Calculated properties

Mn2(SO4)3 in R-3, rhombohedral, at 600 kelvin by r2SCAN+U → lattice thermal conductivity κ_L for 100 nm grains 1.1 W/m-K, isochoric heat capacity per unit volume 2.76 MJ/(m³ K)
RbZnBe3F9 in P-6c2, hexagonal, at 300 kelvin by DFT-r2SCAN → lattice thermal conductivity κ_L for 100 nm grains 1.1 W/m-K, isochoric heat capacity per unit volume 2.32 MJ/(m³ K)